DFT results

formula	functional	interfacial contact potential [eV]
NbAs(001) [I41md]/BaNb4O6(001) [P4/mmm] stack	r2SCAN+rVV10	1.25